First-principles data

At the DFT-r2SCAN level, Nowotny–Juza LiMgAs shows a unit cell volume (Z = 4) of 235.2 Å³ and a volume per atom of 19.60 Å³.
At the AM05 level, TaMoC2 [P4/mmm] shows a cell volume V of 42.17 Å³ and a number of formula units Z of 1.
At the PET-MAD-S 1.6 (machine-learned potential) level, ordered Sn1.5Ge0.5C [I-4m2] shows a cell volume of 235.8 Å³, a number of atoms in the cell of 12 and a volume per atom of 19.65 Å³.
According to rev-vdW-DF2, CrPt3Te8 [C2/m] has a unit cell volume of 609.0 Å³ and a number of formula units Z of 2.
At the DFT-r2SCAN level, Cu2GeTe3 [Cm] shows a conventional cell volume (Z = 2) of 321.8 Å³ and a volume per atom of 26.81 Å³.
At the r2SCAN+U level, Tl2Ti2O5 [C2/c] shows a conventional cell volume of 554.8 Å³ and a number of formula units Z of 4.
According to DFT-PBEsol, ZrScAg2Ga2 [C2/m] has a unit cell volume of 214.6 Å³ and a number of formula units Z of 2.
According to DFT-r2SCAN, CuHgBe5AlTe8 [P-42m] has a volume of the unit cell (Z = 1) of 404.0 Å³ and a volume per atom of 25.25 Å³.
At the DFT-r2SCAN level, NaIn3As2S2 [P-4m2] shows a unit cell volume (8 atoms) of 222.3 Å³ and a volume per atom of 27.78 Å³.
At the BLYP level, Cd3PbS4 [Pm-3m] shows a unit cell volume of 190.8 Å³ and a number of atoms in the cell of 8.
At the DFT-PBE level, La3ScO6 [R3] shows a unit-cell volume (hexagonal axes, 30 atoms) of 480.4 Å³.
According to r2SCAN+rVV10, RbIF2 [Pa-3] has a unit cell volume (Z = 4) of 395.4 Å³.